Calculated properties

* Ga2Ge2O7 in C2/m, no. 12: r2SCAN shifted to the HSE06 gap RI (long-wavelength limit) 1.82, high-frequency dielectric constant 3.30, n at 589 nm 1.84, static electronic birefringence 0.039, 589 nm birefringence 0.041, Abbe coefficient 47
* AuCrS4 in P2/m, no. 10: DFT-r2SCAN average phonon frequency 239 cm⁻¹, first-moment Debye temperature 458 K, width of the largest phonon bandgap 93 cm⁻¹, vibrational zero-point energy 44.4 meV per atom, c_V(298 K) 0.350 J/g·K
* aluminum(100) on top of zinc germanium phosphide (110), lattice match 2: r2SCAN+rVV10 (remark: this method failed a lab check: work of separation) W_sep 1.23 J/m^2
* PdCu2Au6 in C2/m, no. 12: DFT-r2SCAN elastic tensor component C44 53.5 GPa, elastic tensor component C55 30.2 GPa, elastic tensor component C66 34.4 GPa, elastic tensor component C15 9.1 GPa, elastic tensor component C25 2.4 GPa, elastic tensor component C35 -14.7 GPa